Simulation summary

We ran PBE on ordered K₀.₂₅Rb₀.₇₅Bi₂ [P-4m2] and found that its unit cell volume is 463.5 Å³, its number of atoms in the cell is 12 and its volume per atom is 38.62 Å³.

When Mg2ScWS3O3 [P1] is calculated with HSE06, the unit cell volume (Z = 1) is 157.3 Å³.

We ran PBE on Hg₃SI [Pm-3m] (remark: doubtful) and found that its unit cell volume is 157.7 Å³, its number of formula units Z is 1 and its volume per atom is 31.55 Å³.

When Ti₄CrMoCo₂ [P4/mmm] is calculated with MS-B86bl, the unit cell volume (8 atoms) is 114.0 Å³.

When Mn₄C₃O [R-3m] is calculated with r2SCAN, the unit cell volume (hexagonal axes, 24 atoms) is 219.3 Å³.

When Ca₂AuGe₃ [Fddd] is calculated with r2SCAN, the unit cell volume (96 atoms) is 2172 Å³.

We ran SOGGA11 on SrInBi2 [C2/m] and found that its unit cell volume (8 atoms) is 255.4 Å³.

When ordered Hf₀.₂₅Zr₀.₇₅S₀.₅SeTe₀.₅ [Cm] is calculated with HSE06+D3(BJ), the unit cell volume is 591.3 Å³ and the number of atoms in the cell is 24.

When H3PO4 [P21/c] is calculated with HSE06+D3, the unit cell volume is 315.2 Å³ and the number of atoms in the cell is 32.

We ran r2SCAN+rVV10 on cristobalite-like germanium diselenide [I-42d] and found that its unit cell volume is 323.5 Å³ and its number of formula units Z is 4.

When BeZnCd2SeTe3 [Amm2] is calculated with HSE06, the unit cell volume (Z = 2) is 458.0 Å³.

We ran PBE on In₆NP₅ [C222] and found that its unit cell volume is 586.0 Å³ and its number of atoms in the cell is 24.

When hcp Sc [P63/mmc] is calculated with PET-OMAD-S (machine-learned potential), the unit cell volume is 47.26 Å³ and the number of atoms in the cell is 2.

When Zr3TaSn2 [P-3m1] is calculated with PBEsol, the unit cell volume (6 atoms) is 124.0 Å³.

When Cs₄Au₆S₅ [P31m] is calculated with PBEsol, the unit cell volume (15 atoms) is 480.5 Å³.

When AlB₃As₄ [Imm2] is calculated with GFN1-xTB (tight binding) (remark: doubtful: it relaxed to a cell whose proportions differ from the given one's by over 8%), the unit cell volume (16 atoms) is 276.0 Å³.